Calculations on Sr₄Sn₃VO₁₂ (Fmmm) with r2SCAN+U yield a hole effective mass along the a axis of 5.0 m0, an effective hole mass parallel to b of 6.6 m0 and an effective hole mass along the crystallographic c axis of 7.1 m0. With r2SCAN+rVV10, we obtain for Cs₄HSeBr (I4mm) an ab-plane hole mass of 2.0 m0. With r2SCAN meta-GGA, we obtain for scandium(III) sulfide (R-3) an ab-plane hole mass of 0.50 m0 and an effective hole mass along the crystallographic c axis of 2.4 m0. Calculations on thallium triiodide (Pnma) with r2SCAN+rVV10 yield an effective hole mass along the crystallographic c axis of 0.73 m0, a hole effective mass along the a axis of 1.3 m0 and an effective hole mass parallel to b of 2.6 m0. With r2SCAN meta-GGA, we obtain for BaInF₅ (P2₁/c) an effective hole mass parallel to b of 18 m0 and an effective hole mass along the crystallographic c axis of 24 m0. Calculations on C₁₄H₁₈O₃ (P1) with r2SCAN+rVV10 yield an effective hole mass along a direction 9 degrees from the crystallographic b axis of 23 m0. With r2SCAN+rVV10, we obtain for C₇H₁₃N₅ (P-1) a m* of holes at 9° from the c-axis of 3.2 m0 and a m* of holes at 10° from the normal to (100) of 7.5 m0. With r2SCAN meta-GGA, we obtain for Na₅Hf₂F₁₃ (C2/m) an effective hole mass parallel to b of 2.2 m0. With r2SCAN meta-GGA, we obtain for LaCrO4Br (C2/m) an effective hole mass along the crystallographic c axis of 0.40 m0. With r2SCAN+U, we obtain for AcFePtO₆ (P312) an ab-plane hole mass of 2.6 m0 and an effective hole mass along the crystallographic c axis of 2.5 m0. Calculations on Na₃ErCl₆ (P2₁/c) with r2SCAN+rVV10 yield a mh at 5° to the (001) plane normal of 1.9 m0, a hole eff. mass (5° from a) of 8.0 m0 and an effective hole mass parallel to b of 10 m0. With r2SCAN+rVV10, we obtain for Ba2AgN (R3m) an ab-plane hole mass of 0.69 m0 and an effective hole mass along the crystallographic c axis of 0.80 m0.